First-principles data

crystal  space group  system  measured  theory  remark  result
W₂Mn₂LaSr₃O₁₂  P1  -  -  r2SCAN+U shifted to the HSE06 gap  -  RI (long-wavelength limit) 2.25; optical dielectric constant 5.08; 589 nm refractive index 2.37; long-wavelength Δn 0.027; birefringence at 589 nm 0.189; direct-transition absorption onset at α = 1 × 10⁴ cm⁻¹ 1.46 eV
GaInS₃  Cmc2₁  In on the Ga site (In_Ga), at the defect's most favorable μ limit  -  r2SCAN+rVV10 with HSE06 band edges  -  E_f(q = +2, EF = E_VBM) 0.05 eV; E_f(q = +1, EF = E_VBM) 0.04 eV; E_f(q = 0, EF = E_VBM) 0.15 eV; E_f(q = -1, EF = E_VBM) 3.39 eV
Mg₂SeS  I-42d  -  -  DFT (r2SCAN)  -  highest phonon frequency ω_max 399 cm-1; ωLO,max at Γ 399 cm-1; mean phonon frequency 220 cm-1; Debye temperature from the first moment of the phonon density of states 422 K; largest phonon band gap 34 cm-1; ZPVE 40.9 meV atom⁻¹
Pd₅Mg₄Ca  P4/mmm  -  -  DFT (r2SCAN)  -  CIELAB lightness L* 85; CIELAB red-green coordinate a* 0.00; yellowness (b*) 8; chroma C* 8
Hf₂Ge(112) deposited on titanium trisulfide (10-1)  -  -  -  r2SCAN+rVV10  this method failed a lab check: work of separation  work of separation 3.29 J m⁻²
Co₂CaSi₂  I4/mmm  +2% [110] uniaxial strain  -  DFT (r2SCAN)  -  lowest ω_opt(Γ) (< 0 if imaginary) 204.5 cm-1
Sr3Pd7Au2  R-3m  -  -  DFT (r2SCAN)  -  11 component of the elastic stiffness tensor in Voigt notation 151 GPa; 12 component of the elastic stiffness tensor in Voigt notation 78.5 GPa; 13 component of the elastic stiffness tensor in Voigt notation 68.8 GPa; 33 component of the elastic stiffness tensor in Voigt notation 178 GPa; 44 component of the elastic stiffness tensor in Voigt notation 33.8 GPa; 14 component of the elastic stiffness tensor in Voigt notation 8.1 GPa
RuV₃Ti₂  R-3m  -  -  DFT (r2SCAN)  -  Drude plasma frequency 3.35 eV; square root of the mean-square Fermi velocity 3.29 ×10⁵ m/s; λ × ρ0 16.1 ×10⁻¹⁶ Ω m²; smallest intraband plasma frequency 3.22 eV; highest plasma frequency ωp in any direction 3.60 eV; resistivity–mean free path product along the best axis 13.1 ×10⁻¹⁶ Ω m²
K3Cd2SbO6  C2/m  Ba on K's site, site 4g at 0 0.32 0, in the growth that favours it most  -  r2SCAN with HSE06 band edges  -  E_f(q = +1, EF = E_VBM) -1.56 eV
AuSb2O6  P21/c  -  -  hybrid DFT (HSE06)  -  largest sphere-integrated Au moment magnitude 0.53 Bohr magnetons
MoCa₃O₆  C2/m  -  -  DFT (r2SCAN)  -  CBM effective mass 1.24 m_e
C₁₅H₁₁N₃O₄S  P2₁  -  -  r2SCAN+rVV10 shifted to the HSE06 gap  -  calculated energy difference ΔE (absorption onset minus band gap) 0.02 eV; direct-transition absorption onset at α = 10 × 10⁴ cm⁻¹ 3.69 eV; α_direct at λ = 589 nm 0.00 per μm; ideal solar cell efficiency for a 0.5 μm thick absorber with direct absorption only 14.9 %
(10-11)-oriented NdCaNaF₆ surface  P3  -  -  DFT (r2SCAN)  -  E_surf 0.7 J m⁻²
Ti₁₀Sb₆P  P-31m  -  -  DFT (r2SCAN)  -  per-atom electron population of the occupied Ti(3d) states 3.1; normalized first moment of the occupied Ti 3d projected density of states about EF -1.84 eV; per-atom electron population of the occupied Sb(5s) states 1.5; normalized first moment of the occupied Sb 5s projected density of states about EF -10.67 eV; per-atom electron population of the occupied Sb(5p) states 3.7; normalized first moment of the occupied Sb 5p projected density of states about EF -4.13 eV
N₂H₈PO₃F  Pna2₁  -  -  r2SCAN+rVV10 shifted to the HSE06 gap  -  RI (long-wavelength limit) 1.48; optical dielectric constant 2.19; 589 nm refractive index 1.49; long-wavelength Δn 0.025; birefringence at 589 nm 0.026; V-number 83
Ba2AgAu6Ga  R-3m  -  -  DFT (r2SCAN)  -  bare Drude plasma energy 4.02 eV; smallest principal Drude plasma energy ħω_p 2.81 eV; negative of the ratio of the real to the imaginary part of the permittivity at 633 nm 0.14; αs (opaque sample) 41 %; T_vis of a 10 nm film 29 %; width of the energy range where the principal components of Re ε differ in sign 0.00 eV
Fm-3m PbTe(110) on P42/nmc ZrO2(101), fit 3  -  -  -  r2SCAN+rVV10 with HSE06 band edges  -  valence band offset of the film with respect to the substrate 3.38 eV; conduction band offset of the film with respect to the substrate -1.93 eV
Pd₇Mg₃P₄  C2/m  -  -  DFT (r2SCAN)  -  imaginary part of the dielectric constant due to interband transitions at 0.5 eV 67; imaginary part of the dielectric constant due to interband transitions at 0.75 eV 42; imaginary part of the dielectric constant due to interband transitions at 1 eV 34; imaginary part of the dielectric constant due to interband transitions at 1.25 eV 26; imaginary part of the dielectric constant due to interband transitions at 1.5 eV 20; imaginary part of the dielectric constant due to interband transitions at 2 eV 11
Al₃Ni₁₂Fe  P4/mmm  -  -  DFT (r2SCAN)  -  average Bader volume of Fe 10.0 Å3; average Bader volume of Ni 12.5 Å3; average Bader volume of Al 5.0 Å3
TaNiO₄  P2/c  -  -  r2SCAN+U  -  b-axis hole mass mh,b 2.1 m_e; hole effective mass at 17° from [101] 3.0 m_e; hole effective mass mh* at 23° from [100] 3.8 m_e
Cu3As  Pm-3m  -  -  SevenNet-l3i5 (machine-learned potential)  -  lowest ω_opt(Γ) (< 0 if imaginary) -131.9 cm-1
HfS₂ (hafnium disulfide)  P6₃/mmc  -  HfS2 (CdI2 type, P-3m1): static permittivity = 20.5 (in the basal plane, 298 K, infrared reflectance)  r2SCAN and r2SCAN+rVV10  has imaginary modes  static dielectric constant κ 23
In₂CuTe₄  C2/m  -  -  r2SCAN+rVV10  -  D(EF) 0.20 per eV per atom
CaNa₄Si₂Se₆  C2  -  -  DFT (r2SCAN)  -  46 component of the elastic stiffness tensor in Voigt notation 1.6 GPa
AlSbSe₃  Cmc2₁  -  -  r2SCAN+rVV10 shifted to the HSE06 gap  -  calculated energy difference ΔE (absorption onset minus band gap) 0.19 eV; direct-transition absorption onset at α = 10 × 10⁴ cm⁻¹ 2.53 eV; α_direct at λ = 589 nm 0.00 per μm; ideal solar cell efficiency for a 0.5 μm thick absorber with direct absorption only 16.6 %
Al₃IrTa₂  P6₃/mmc  -  -  DFT (r2SCAN)  -  bulk elastic modulus 202 GPa
VBiO5  C2/c  -  -  DFT (PBEsol)  -  lowest ω_opt(Γ) (< 0 if imaginary) 30.68 cm-1
Cs3Au2Br  Immm  -  -  DFT (r2SCAN)  -  Cs–Au nearest-neighbor distance 3.64 Å; Cs–Br nearest-neighbor distance 3.64 Å
C₁₁H₁₂ClN₃O  P-1  -  -  r2SCAN+rVV10  -  H–O nearest-neighbor distance 0.98 Å; H–N nearest-neighbor distance 1.04 Å; C–H nearest-neighbor distance 1.08 Å; C–N nearest-neighbor distance 1.31 Å; first-neighbor distance r(C–C) 1.37 Å; H–Cl nearest-neighbor distance 2.03 Å
Rb₅Br₄Cl  I4/mmm  -  -  r2SCAN+rVV10  -  average Bader volume of Rb 29.6 Å3; average Bader volume of Br 48.3 Å3; average Bader volume of Cl 42.7 Å3
Cu5O2(AsO4)2  P-1  -  -  hybrid DFT (HSE06)  -  V/N 12 Å3/atom
LuYKF₇  Amm2  -  -  PET-MAD-S 1.6+D3(BJ) (machine-learned potential)  -  lowest ω_opt(Γ) (< 0 if imaginary) -41.70 cm-1